{"formula": "ZrNi2Zn3", "sg": "#191", "xc": "HSE03", "conventional cell volume [Å³]": 85.52, "number of formula units Z": 1}
{"formula": "SnPd2Te3Se3", "sg": "#156", "xc": "MACE-MPA-0 (machine-learned potential)", "cell volume V [Å³]": 229.1, "number of atoms in the cell": 9}